We ran r²SCAN on LaTc2Ge2 (C2/m) and found that its bulk resistivity at room temperature is 92.9 micro-ohm cm. When V2FeAl (I4/mmm) is calculated with r²SCAN, the density of states at the Fermi level is 0.61 per eV per atom. We ran r2SCAN+U on In2CrPuO8 (Cmmm) and found that its V_zz at the In nucleus is 5.12 ×10²¹ V/m², its EFG asymmetry (In) is 0.61, its absolute value of eQV_zz/h at the indium nucleus is 95.6 MHz, its highest NQR transition frequency for In is 15.4 MHz, its V_zz at the Cr nucleus is 9.00 ×10²¹ V/m² and its EFG asymmetry (Cr) is 0.24. When Al_i in BaAl2Te4 (P4/nbm) (defect formation energy minimized over growth conditions) is calculated with r2SCAN+rVV10 with HSE06 band edges (remark: further charges may be stable), the formation energy in the +3 charge state with the Fermi level at the valence band maximum is 0.17 eV, the formation energy in the +2 charge state with the Fermi level at the valence band maximum is -0.16 eV and the formation energy in the +1 charge state with the Fermi level at the valence band maximum is 0.06 eV. We ran r²SCAN on Sc4RhAl (F-43m) and found that its bare Drude plasma energy is 1.07 eV, its energy of the lowest plasmon mode is 13.05 eV, its solar absorptance of an opaque sample is 42 %, its fraction of daylight transmitted by a 10-nm-thick film is 24 % and its mean imaginary part of the interband dielectric function from 800 to 2500 nm is 43. We ran HSE on Bi2S3 (R-3c) (+1.6% [0001] uniaxial strain) (remark: without LO-TO splitting) and found that its highest-frequency Γ mode without LO–TO splitting is 295 1/cm. When C3H4Cl2N4O4 (Cc) is calculated with r2SCAN+rVV10 shifted to the HSE06 gap, the refractive index in the long-wavelength limit is 1.75, the high-frequency dielectric constant ε_∞ is 3.08, the n at 589 nm is 1.80, the optical anisotropy Δn in the long-wavelength limit is 0.132, the optical anisotropy Δn (589 nm) is 0.144 and the Abbe value is 22. When InV4Te8 (F-43m) is calculated with r2SCAN+rVV10, the density of states at the Fermi level is 0.067 per eV per atom.